Task: estimate the r2SCAN+rVV10 with independent particles and G0W0's gap, where absorption reaches 1 per μm result for Hf2Ge2Te5Se (Cm) (gap: G0W0, wavelength: 1064, thickness: 500) (remark: 0.32 eV above the gap).
Answer: absorption onset (α = 1 μm⁻¹) 0.98 eV

Q: What does DFT-PBEsol give for epsilon-ZrH2 (I4/mmm) (at 5 GPa) (remark: without LO-TO splitting)?
A: The ω_max(Γ) is 1342 cm-1.